We ran r²SCAN with the RPA's correction on a neutral Se vacancy in Rb2Pd3Se4 (Fmmm) and found that its formation energy of a neutral Se vacancy including the random phase approximation correction is 2.36 eV.